DFT results

CsH3F4 (space group R-3c) / r2SCAN / volume 15 Å³ per atom
tetragonal InK$_{2}$H$_{5}$ (space group No. 123) / PBEsol / volume 17 Å³ per atom